When ZrSnO4 in P21/c, No. 14 is calculated with DFT (PBEsol), the unit-cell volume is 148.9 Å³ and the number of formula units Z is 2.